First-principles data

With r²SCAN+rVV10, we obtain for KPHSe3 (C2/m) a K 3p PDOS per atom integrated over occupied states of 6.0, a VBM-referenced center of mass of the occupied K 3p partial DOS of -13.52 eV, a P 3p PDOS per atom integrated over occupied states of 3.0, a H 1s PDOS per atom integrated over occupied states of 0.7, a VBM-referenced center of mass of the occupied H 1s partial DOS of -5.64 eV and a Se 4p PDOS per atom integrated over occupied states of 4.5. With HSE06+D3(BJ), we obtain for hexagonal Mo3NbS2Se6 (P-6m2, #187) a DOS within ~0.4 eV of EF of 0.145 states/eV per atom. With r²SCAN+rVV10, we obtain for BaI2(101) with a trigonal SiO2(10-10) overlayer a work of separation of 0.92 J/m^2, a minimum interfacial distance of 2.38 Å and an interfacial dipole energy of 1.33 eV. With r²SCAN+rVV10, we obtain for monoclinic C6H13NO4 (P2/c, #13) a DOS effective mass md* of the conduction band of 8.0 m_0, a Nc at room temperature of 5.7e+20 per cm³, an energy separation to the next conduction band of 0.05 eV, a valence-band hole effective mass of 2.1 m_0, a valence-band density-of-states effective mass of 5.9 m_0 and an effective density of states in the valence band at room temperature of 3.6e+20 per cm³. With r²SCAN with HSE06 band edges, we obtain for the point defect Pb_{Bi} in rhombohedral Bi6O12Se (R-3, #148) a (+1/-1) charge transition level above the VBM of 1.10 eV and a (+1/-1) charge transition level below the CBM of 1.92 eV. With r²SCAN with HSE06 band edges, we obtain for the point defect Al_{Ga} in trigonal AlGaN2 (P3m1, #156) (Δμ at the growth limit of lowest defect ΔHf) a defect formation energy E^f for a mid-gap Fermi level of -0.10 eV. With r2SCAN meta-GGA, we obtain for trigonal BaMgO2 (P3121, #152) (calculated at 300 K) a phonon frequency at 50% of cumulative κ_lat (grain size 100 nm) of 56 cm⁻¹ and a phonon frequency at 90% of cumulative κ_lat (grain size 100 nm) of 339 cm⁻¹. Calculations on the (130) surface of Zr4ZnO2 (Cmcm) with r2SCAN meta-GGA yield a surface energy of 1.5 J/m^2. With r2SCAN meta-GGA, we obtain for Na3Tm2YO6 (C2/m) (remark: 4f levels left out) a convex hull distance ΔE_hull of 6 meV/atom and a ρ of 6.12 g/cm3. With r²SCAN+rVV10 with HSE06 band edges, we obtain for Pca21 ZrO2(100) on R-3c Ga2O3(01-12) a valence band offset (ZrO2 relative to Ga2O3) of -0.413 eV and a conduction band offset (ZrO2 relative to Ga2O3) of 0.454 eV. In experiments on the interface of Ga2O3 with ZrO2, the valence band offset is 0.3 eV (ZrO2's edge is the higher, Ga2O3 is beta phase). In experiments on the interface of ZrO2 with Ga2O3, the conduction band offset is 1.2 eV (ZrO2's edge is the higher, single crystal, ZrO2 by ALD, XPS Kraut method). With PBEsol + SOC, we obtain for tetragonal BiIn (P4/nmm, #129) a Tc with μ* = 0.10 of 0.00 K and a Tc with μ* = 0.16 of 0.00 K. With r²SCAN+U, we obtain for tetragonal BaFe4O12Sb2 (I4/m, #87) (remark: without LO-TO splitting) a top zone-centre optical mode of 757 cm⁻¹.